{"formula": "Li₅Mn₃Sb₄", "sg": "P4̄3m", "case": "double counting: fixed, kelvin: 600", "xc": "PBEsol+DMFT at 600 K with a fixed double counting", "magnetic-ion contribution to the states at the poorer edge of the DMFT gap (0 if there is no gap or a wide band sets it) [%]": 0.0}
{"formula": "B₂NP", "sg": "P3m1", "case": "at 4.5 GPa", "xc": "r2SCAN", "a-axis lattice constant [Å]": 2.870, "lattice parameter c [Å]": 4.832, "mass density [g/cm^3]": 3.209, "mean nearest-neighbour distance [Å]": 1.687, "d_min(N–first shell) [Å]": 1.592, "maximum first-shell bond length around nitrogen [Å]": 1.728}
{"formula": "Y₃AlO₆", "sg": "Cm", "case": "+1.5% shear strain between [100] and [010]", "xc": "PBE", "mean nearest-neighbour distance [Å]": 2.063, "d_min(Al–first shell) [Å]": 1.742, "maximum first-shell bond length around aluminum [Å]": 1.910}
{"formula": "CdHfF₆", "sg": "Fm3̄m", "xc": "r2SCAN", "mean atomic volume [Å^3/atom]": 18.8}
{"formula": "BaPt3Sb", "sg": "I4mm", "case": "element: Sb", "xc": "a learned potential, harmonic, on a structure that the potential relaxed and DFT didn't", "MLIP-predicted lowest ω_opt(Γ) (< 0 if imaginary) [cm-1]": 42, "highest zone-centre mode wavenumber from an ML force field neglecting LO/TO splitting [cm-1]": 217, "lowest phonon frequency at cell-doubling wavevectors from a machine-learning potential (negative if imaginary) [cm-1]": -23, "largest imaginary phonon frequency from a machine-learning potential (given as negative, 0 if none) [cm-1]": -23, "MLIP maximum phonon frequency [cm-1]": 222}
{"formula": "KCuAl₂Se₄", "sg": "Ama2", "xc": "r²SCAN+rVV10", "mass density [g/cm^3]": 3.82, "energy above the convex hull of competing phases [meV per atom]": 62, "cohesive energy Ec [eV per atom]": 3.90}
{"formula": "NaAgH₂S₂", "sg": "P3m1", "xc": "r2SCAN", "mass density [g/cm^3]": 2.86, "energy above the convex hull of competing phases [meV per atom]": 63, "cohesive energy Ec [eV per atom]": 2.84}
{"formula": "LaLu₂Zn₉", "sg": "R3̄m", "xc": "r2SCAN", "mass density [g/cm^3]": 8.37, "energy above the convex hull of competing phases [meV per atom]": 23, "cohesive energy Ec [eV per atom]": 2.51, "electronic density of states at the Fermi level N(EF) [per eV per atom]": 0.52}
{"formula": "PdIF", "sg": "Pca2₁", "xc": "HSE06", "calculated bandgap [eV]": 1.23}
{"formula": "SiO2", "sg": "P21", "case": "(100) surface, 8.7 Å film", "measured": "SiO2 (phase not stated): surface electron affinity 0.9 eV", "xc": "RPBE", "surface EA [eV]": 2.68}
{"formula": "K₂HgO₂", "sg": "I4/mmm", "xc": "r2SCAN", "mass density [g/cm^3]": 4.86, "energy above the convex hull of competing phases [meV per atom]": -224, "cohesive energy Ec [eV per atom]": 2.77}
{"formula": "TaCrH₃", "sg": "P4/nmm", "xc": "r2SCAN", "site magnetic moment (max.) [μB]": 2.78, "saturation magnetization [T]": 0.00, "magnitude of the spin polarisation of the Fermi-level density of states [%]": 0.0, "lowest energy among non-FM spin configurations, referenced to FM [meV per magnetic atom]": -412.7}
{"formula": "PtCu3", "sg": "Pm-3m", "case": "at 12 GPa", "xc": "MEAM (force field)", "mean atomic volume [Å^3/atom]": 11.9}
{"formula": "La₂ZnNiO₅", "sg": "Ima2", "xc": "r²SCAN+U", "lowest energy among non-FM spin configurations, referenced to FM [meV per magnetic atom]": -111}
{"formula": "rock salt barium sulfide", "case": "at 6 GPa", "measured": "BaS (NaCl type, Fm-3m) at ambient pressure: smallest direct gap 3.94 eV (single crystal, 2 K, direct gap at X point)", "xc": "PBE0", "calculated lowest direct band-gap energy E_dir [eV]": 3.714}
{"formula": "Fe₆ZnInH₂", "sg": "Fm3̄m", "case": "transition: Curie", "xc": "PBE force theorem", "force-theorem Weiss temperature [K]": 1368, "energy width of the spin-wave dispersion within the force-theorem approach [meV]": 478, "coefficient D of the long-wavelength magnon dispersion ħω ≈ Dq² from the force theorem [meV Å²]": 459}